Computed values

Task: estimate the PET-MAD-S 1.6 (machine-learned potential) result for Cs2 S3 (#36).
Answer: unit cell volume (Z = 4) 696.0 Å³

Q: What does PBEsol give for W?
A: The unit cell volume (2 atoms) is 31.04 Å³.